Calculations on AlNi11Zn7GdO32 [Cm] with r2SCAN+U (remark: the magnetic order is undecided) yield a maximum on-site magnetic moment of 6.78 μB, a μ_0M_s of 0.16 T and a ferromagnetic stabilization energy relative to the lowest competing magnetic order of 0.0 meV per magnetic atom.